rhombohedral TlPrTe2 (#166) / r²SCAN+rVV10 shifted to the HSE06 gap / refractive index at long wavelengths 2.99 / electronic permittivity 8.93 / refractive index at 589 nm 3.54 / birefringence at long wavelengths 0.007 / birefringence at 589 nm 0.008 / onset of direct absorption at 1 per μm 2.18 eV
tetragonal Sr2MgCu2 (#127) / r2SCAN / unscreened plasma energy of free electrons 4.03 eV / least unscreened plasma energy over polarisations 3.70 eV / lowest plasmon 7.16 eV / plasmonic quality −ε1/ε2 at 633 nm 1.6 / sunlight absorbed by an opaque piece 31 % / daylight through a 10 nm film 49 %
cubic CuAl5S8 (#216) / r2SCAN (remark: signs depend on the cell's orientation) / piezoelectric stress coefficient (e14) -0.06 C/m²
Sr2MgPt3Si4 (P-4m2) / r2SCAN / states at the Fermi level per eV per atom of its element (Sr 4d) 0.37 / states at the Fermi level per eV per atom of its element (Pt 5d) 0.26 / states at the Fermi level per eV per atom of its element (Si 3p) 0.45